Calculated properties

CuCd2GaTe4 [I-42m] by r2SCAN+rVV10, harmonic => maximum phonon wavenumber at the r2SCAN level 204 cm^-1, frequency of the most unstable phonon mode from r2SCAN (negative, or 0 if all modes are stable) 0 cm^-1, lowest Γ-point optical phonon frequency (r2SCAN, negative if imaginary) 43 cm^-1, Cu phonon band center from r2SCAN 117 cm^-1, RMS displacement of Cu along one axis at 0 K (r2SCAN) 0.0543 Å, average Cu force constant (r2SCAN+vdW) 59 N/m
Th3P4-type Nd3Te4 by r2SCAN+rVV10, harmonic => maximum phonon wavenumber at the r2SCAN level 137 cm^-1, frequency of the most unstable phonon mode from r2SCAN (negative, or 0 if all modes are stable) 0 cm^-1, lowest Γ-point optical phonon frequency (r2SCAN, negative if imaginary) 39 cm^-1, Te phonon band center from r2SCAN 100 cm^-1, RMS displacement of Te along one axis at 0 K (r2SCAN) 0.0391 Å, ⟨F⟩_Te (r²SCAN) 83 N/m